rhombohedral CaAuAl$_{4}$Ge$_{2}$ (calcium gold aluminum germanide) (space group R$\bar{3}$m, rhombohedral) was studied in DFT-r2SCAN, where its energy above hull (E$_{hull}$) equals 0.0 meV per atom, its cohesive energy per atom equals 3.94 eV/atom, its Fermi-level density of states equals 0.15 per eV per atom, its bare Sommerfeld coefficient equals 2.88 mJ/(mol K²), its volumetric mass density equals 5.02 g/cc and its formation energy with SOC equals -0.503 eV/atom.
Within DFT-r2SCAN, HfTi5Ru4 (space group P4/mmm) is found to have an energy above hull (E$_{hull}$) of 37 meV per atom, a cohesive energy per atom of 6.15 eV/atom, a Fermi-level density of states of 0.45 per eV per atom, a bare Sommerfeld coefficient of 10.7 mJ/(mol K²), a volumetric mass density of 8.88 g/cc and a formation energy with SOC of -0.653 eV/atom.
cubic La-Rh-Sn compound La$_{3}$Rh$_{4}$Sn$_{4}$ (space group I$\bar{4}$3m, cubic) was studied in DFT-r2SCAN, where its energy above hull (E$_{hull}$) equals 119 meV per atom, its cohesive energy per atom equals 5.00 eV/atom, its Fermi-level density of states equals 0.45 per eV per atom, its bare Sommerfeld coefficient equals 11.7 mJ/(mol K²), its volumetric mass density equals 8.29 g/cc and its formation energy with SOC equals -0.761 eV/atom.
Within DFT-r2SCAN, monoclinic Mg-Cu-Al compound MgCuAl$_{3}$ (space group P2$_{1}$/m, monoclinic) is found to have an energy above hull (E$_{hull}$) of 75 meV per atom, a cohesive energy per atom of 3.36 eV/atom, a Fermi-level density of states of 0.31 per eV per atom, a bare Sommerfeld coefficient of 3.65 mJ/(mol K²) and a volumetric mass density of 3.50 g/cc.